First-principles data

Within DFT-r2SCAN, the (10-11) facet of Ba3Y(BO3)3 (#148) (terminated by half a layer of YO2, with 2 O beneath) is found to have a γ_surf of 1.2 J m-2.